tetragonal MgPb4S3Se2 (#107), in the unit cell of Pb4CdS3Se2 | r2SCAN | lowest optical phonon at the zone centre (negative if imaginary): -69.78 cm⁻¹
orthorhombic Ni2Sc2Si (#71), biaxial ε∥ = -0.75%, (001) plane | HSE06 | lowest optical phonon at the zone centre (negative if imaginary): 164.4 cm⁻¹
orthorhombic Li2S3Si (#36), at 8 GPa | r2SCAN+D3(BJ) | lowest optical phonon at the zone centre (negative if imaginary): 80.95 cm⁻¹ | mean electronic relative permittivity: 4.447 | long-wavelength refractive index (mean over directions): 2.109
monoclinic Cd5S2SeTe2 (#8) | Stillinger-Weber (force field) | lowest optical phonon at the zone centre (negative if imaginary): 63.28 cm⁻¹
tetragonal Ag3La2Sc (#123) | PET-OMat-S (machine-learned potential) | lowest optical phonon at the zone centre (negative if imaginary): 49.30 cm⁻¹
hexagonal CuMoPt (#187) | PBEsol | lowest optical phonon at the zone centre (negative if imaginary): 81.45 cm⁻¹
Ga5N4Sb (I-4m2) | GFN1-xTB (tight binding) | lowest optical phonon at the zone centre (negative if imaginary): 18.78 cm⁻¹
orthorhombic CdSeTe4Zn4 (#44) | PBEsol | lowest optical phonon at the zone centre (negative if imaginary): 40.11 cm⁻¹